- cubic Fr2CuAmBr6 [No. 225]: r2SCAN+rVV10 volume 33.5 Å³/atom
- monoclinic Ag7Te3S [No. 8]: r2SCAN+rVV10 volume 23.4 Å³/atom
- monoclinic NiCu26Ge3 [No. 6]: DFT (PBEsol) volume 11.7 Å³/atom
- LaAlSeS [Pm]: HSE06 hybrid DFT volume 23.1 Å³/atom
- K4Ba4As3P [P-43m]: r2SCAN meta-GGA volume 39.0 Å³/atom
- orthorhombic IrIn3 [No. 62]: r2SCAN meta-GGA volume 20.9 Å³/atom
- tetragonal Li2InAlSe4 [No. 82]: DFT (PBEsol) volume 24.3 Å³/atom
- monoclinic Cd(HSO4)2 [No. 14]: r2SCAN+rVV10 volume 11.2 Å³/atom